Calculated properties

formula & symmetry & functional & unit cell volume (Z = 2) [Å³] \\
\hline
monoclinic FeP2O4F4 & No. 5 & r2SCAN+U & 329.1 \\